| compound | symmetry | functional | remark | result |
|---|---|---|---|---|
| La2Ti2O5Se2 | #12 | HSE06 with spin–orbit coupling | - | ni at 900 K 1.2e+16 per cm³ |
| thorium tritelluride | #11 | HSE06 with spin–orbit coupling | - | ni at 600 K 6.2e+16 per cm³; ni at 900 K 1.6e+18 per cm³ |
| Be2Ge2As3P | #5 | HSE06 with spin–orbit coupling | - | ni at 600 K 1.7e+14 per cm³; ni at 900 K 2.2e+16 per cm³ |
| famatinite-type Cu3SbSe4 | - | HSE06 with spin–orbit coupling | - | ni at 300 K 4.8e+19 per cm³; ni at 600 K 7.5e+19 per cm³; ni at 900 K 1.2e+20 per cm³ |
| Hg2CdTeSe2 | #36 | HSE06 with spin–orbit coupling | - | ni at 300 K 6e+15 per cm³; ni at 600 K 3.3e+17 per cm³; ni at 900 K 1.7e+18 per cm³ |
| 3R-molybdenum sulfoselenide | - | r2SCAN with spin–orbit coupling | The undoped crystal's own electrons and holes change the coefficient by 10 μV/K or more up to 10¹⁸ per cm³ at 900 K, and the second set's often at heavier doping and lower temperature too. Those values hang on the gap, and on giving electrons and holes the same relaxation time. r2SCAN usually makes a gap too narrow. HSE06 gives these bands a gap of 1.33 eV | ni at 600 K 1.5e+16 per cm³; ni at 900 K 6.4e+17 per cm³ |
| YCu2ScTe4 | P2/m | r2SCAN with spin–orbit coupling | The undoped crystal's own electrons and holes change the coefficient by 10 μV/K or more up to 10¹⁸ per cm³ at 300 K, up to 10¹⁹ at 600 K and up to 10²⁰ at 900 K, and the second set's often at heavier doping and lower temperature too. Those values hang on the gap, and on giving electrons and holes the same relaxation time. r2SCAN usually makes a gap too narrow. HSE06 gives these bands a gap of 0.49 eV | ni at 300 K 4.2e+17 per cm³; ni at 600 K 5e+18 per cm³; ni at 900 K 1.7e+19 per cm³ |
| C4H6ClCuN10 | #13 | HSE06 with spin–orbit coupling | The electrons are so heavy that they may hop rather than move in bands, which the calculation assumes | ni at 900 K 3.9e+17 per cm³ |
| TmIr3B2 | #191 | DFT-HSE06 | - | ni at 300 K 2.2e+21 per cm³; ni at 600 K 2.2e+21 per cm³; ni at 900 K 2.3e+21 per cm³ |
| RuTe2 | Pa-3 | HSE06 with spin–orbit coupling | - | ni at 600 K 8.8e+16 per cm³; ni at 900 K 1.8e+18 per cm³ |
| CuPtPS2 | Cmc21 | r2SCAN with spin–orbit coupling | The undoped crystal's own electrons and holes change the coefficient by 10 μV/K or more up to 10¹⁹ per cm³ at 300 K, up to 10¹⁹ at 600 K and up to 10²⁰ at 900 K, and the second set's often at heavier doping and lower temperature too. Those values, of which some even have their sign reversed, hang on the gap, and on giving electrons and holes the same relaxation time. r2SCAN usually makes a gap too narrow. HSE06 gives these bands a gap of 0.71 eV | ni at 300 K 1.2e+18 per cm³; ni at 600 K 1.5e+19 per cm³; ni at 900 K 5.5e+19 per cm³ |
| Ca3Cu2Zn2P4 | #164 | r2SCAN with spin–orbit coupling | The undoped crystal's own electrons and holes change the coefficient by 10 μV/K or more up to 10¹⁸ per cm³ at 300 K, up to 10¹⁹ at 600 K and up to 10²⁰ at 900 K, and the second set's often at heavier doping and lower temperature too. Those values hang on the gap, and on giving electrons and holes the same relaxation time. r2SCAN usually makes a gap too narrow. HSE06 gives these bands a gap of 0.64 eV | ni at 300 K 8.1e+17 per cm³; ni at 600 K 1.2e+19 per cm³; ni at 900 K 4e+19 per cm³ |
| AgIn3P2Te2 | #115 | r2SCAN with spin–orbit coupling | The undoped crystal's own electrons and holes change the coefficient by 10 μV/K or more up to 10¹⁹ per cm³ at 600 K and up to 10²⁰ at 900 K, and the second set's often at heavier doping and lower temperature too. Those values, of which some even have their sign reversed, hang on the gap, and on giving electrons and holes the same relaxation time. r2SCAN usually makes a gap too narrow. HSE06 gives these bands a gap of 0.60 eV | ni at 300 K 1.4e+16 per cm³; ni at 600 K 7.1e+17 per cm³; ni at 900 K 3.8e+18 per cm³ |
| caesium silver indium chloride double perovskite | - | r2SCAN with spin–orbit coupling | - | ni at 900 K 7e+15 per cm³ |
| IrGeP | #31 | HSE06 with spin–orbit coupling | - | ni at 300 K 1.3e+15 per cm³; ni at 600 K 4.2e+17 per cm³; ni at 900 K 4.8e+18 per cm³ |
| molybdenum dioxydibromide | #9 | HSE06 with spin–orbit coupling | - | ni at 900 K 1.5e+15 per cm³ |
| BiSiTe3 | R-3 | r2SCAN with spin–orbit coupling | The undoped crystal's own electrons and holes change the coefficient by 10 μV/K or more up to 10¹⁹ per cm³ at 600 K and up to 10¹⁹ at 900 K, and the second set's often at heavier doping and lower temperature too. Those values, of which some even have their sign reversed, hang on the gap, and on giving electrons and holes the same relaxation time. r2SCAN usually makes a gap too narrow. HSE06 gives these bands a gap of 0.39 eV | ni at 300 K 9.4e+15 per cm³; ni at 600 K 7.5e+17 per cm³; ni at 900 K 5.4e+18 per cm³ |
| CsS3 | #2 | r2SCAN with spin–orbit coupling | - | ni at 900 K 7.6e+15 per cm³ |
| diindium sulfide | #157 | HSE06 with spin–orbit coupling | - | ni at 300 K 1.2e+20 per cm³; ni at 600 K 1.7e+20 per cm³; ni at 900 K 2.4e+20 per cm³ |
| SrAg2S2 | #164 | r2SCAN with spin–orbit coupling | - | ni at 900 K 2.8e+16 per cm³ |
| MgGa2Te4 | #82 | HSE06 with spin–orbit coupling | - | ni at 900 K 5.7e+14 per cm³ |
| CdPd3O4 | Pm-3n | r2SCAN with spin–orbit coupling | The undoped crystal's own electrons and holes change the coefficient by 10 μV/K or more up to 10²⁰ per cm³ at 300 K, up to 10²¹ at 600 K and up to 10²¹ at 900 K, and the second set's often at heavier doping and lower temperature too. Those values, of which some even have their sign reversed, hang on the overlap, and on giving electrons and holes the same relaxation time. r2SCAN can close a real gap | ni at 300 K 2e+20 per cm³; ni at 600 K 4.1e+20 per cm³; ni at 900 K 6.4e+20 per cm³ |
| dipotassium pentasulfide | #19 | r2SCAN with spin–orbit coupling | - | ni at 900 K 3.4e+15 per cm³ |
| InSb2S4Cl | C2/m | r2SCAN with spin–orbit coupling | - | ni at 900 K 4.7e+15 per cm³ |
| Ba2Cd2As3 | #12 | r2SCAN with spin–orbit coupling | The undoped crystal's own electrons and holes change the coefficient by 10 μV/K or more up to 10¹⁹ per cm³ at 600 K and up to 10¹⁹ at 900 K, and the second set's often at heavier doping and lower temperature too. Those values, of which some even have their sign reversed, hang on the gap, and on giving electrons and holes the same relaxation time. r2SCAN usually makes a gap too narrow. HSE06 gives these bands a gap of 0.65 eV | ni at 300 K 1.9e+16 per cm³; ni at 600 K 1.6e+18 per cm³; ni at 900 K 9.4e+18 per cm³ |
| beta′-arsenic(III) telluride | - | DFT-HSE06 | - | ni at 300 K 7e+13 per cm³; ni at 600 K 1.3e+17 per cm³; ni at 900 K 2.6e+18 per cm³ |
| ZnGa2Te3Se | #1 | HSE06 with spin–orbit coupling | - | ni at 900 K 1.6e+15 per cm³ |
| CuGa5S8 | #111 | r2SCAN with spin–orbit coupling | - | ni at 900 K 2.4e+16 per cm³ |
| SnSe5 | #12 | r2SCAN with spin–orbit coupling | The undoped crystal's own electrons and holes change the coefficient by 10 μV/K or more up to 10¹⁸ per cm³ at 600 K and up to 10¹⁹ at 900 K, and the second set's often at heavier doping and lower temperature too. Those values, of which some even have their sign reversed, hang on the gap, and on giving electrons and holes the same relaxation time. r2SCAN usually makes a gap too narrow. HSE06 gives these bands a gap of 0.76 eV | ni at 300 K 1.1e+15 per cm³; ni at 600 K 5e+17 per cm³; ni at 900 K 5.7e+18 per cm³ |
| 3R-molybdenum(IV) telluride | - | HSE06 with spin–orbit coupling | - | ni at 600 K 2.2e+15 per cm³; ni at 900 K 2.2e+17 per cm³ |
| Ba2SnTe2S2 | P21/m | r2SCAN with spin–orbit coupling | The undoped crystal's own electrons and holes change the coefficient by 10 μV/K or more up to 10¹⁸ per cm³ at 900 K, and the second set's often at heavier doping and lower temperature too. Those values hang on the gap, and on giving electrons and holes the same relaxation time. r2SCAN usually makes a gap too narrow. HSE06 gives these bands a gap of 1.30 eV | ni at 600 K 4.9e+15 per cm³; ni at 900 K 2e+17 per cm³ |
| In2Se2S | #12 | r2SCAN with spin–orbit coupling | - | ni at 900 K 6e+15 per cm³ |